r²SCAN-L gives NiAs-type barium oxide a unit cell volume of 81.82 Å³ and a number of formula units Z of 2.
MACE-MPA-0 (machine-learned potential) gives MnRhPtAl (space group F4̄3m) a unit cell volume (Z = 4) of 229.4 Å³ and a volume per atom of 14.34 Å³.
r2SCAN predicts that LaAgAuGa₂ (space group P4/nmm) has a unit cell volume of 210.4 Å³ and a number of atoms in the cell of 10.
r²SCAN+rVV10 gives Rb5(ClO4)Cl4 (space group C2/m) a unit cell volume (56 atoms) of 1344 Å³.
r2SCAN predicts that FeCoIrGa (space group F4̄3m) has a unit cell volume of 204.8 Å³ and a number of formula units Z of 4.
EAM (force field) predicts that NiPd₄Ag₃ (space group Fmmm) has a unit cell volume (32 atoms) of 484.1 Å³.
r²SCAN+D3(BJ) gives HfPt₂Se₃Te₃ (space group P3m1) a unit cell volume of 220.8 Å³ and a number of formula units Z of 1.
r2SCAN predicts that magnesium phosphide (space group P3̄m1) has a unit cell volume of 96.70 Å³, a number of formula units Z of 1 and a volume per atom of 19.34 Å³.
PBEsol predicts that yttrium oxytelluride (space group P3̄m1) has a unit cell volume of 92.19 Å³, a number of formula units Z of 1 and a volume per atom of 18.44 Å³.
PBE gives Si₃Ge (space group P4̄m2) a unit cell volume of 85.09 Å³, a number of formula units Z of 1 and a volume per atom of 21.27 Å³.
PBE+D3(BJ) predicts that SnSiS₄ (space group P2) has a unit cell volume of 428.4 Å³ and a number of atoms in the cell of 18.
optB86b-vdW gives GeICl4 (space group P-1) a unit cell volume (Z = 2) of 384.1 Å³ and a volume per atom of 32.01 Å³.
r2SCAN predicts that Y7Ge (space group C2/m) has a unit cell volume of 1996 Å³ and a number of formula units Z of 8.
r²SCAN+rVV10 predicts that BiSb₂S₅ (space group Ama2) has a unit cell volume of 3242 Å³, a number of formula units Z of 16 and a volume per atom of 25.33 Å³.
r²SCAN+rVV10 predicts that SnZnSe₂ (space group P6₃mc) has a unit cell volume of 219.3 Å³, a number of formula units Z of 2 and a volume per atom of 27.42 Å³.
r²SCAN+rVV10 gives Cs₃(HF₂)₂I (space group Amm2) a unit cell volume of 467.4 Å³ and a number of atoms in the cell of 20.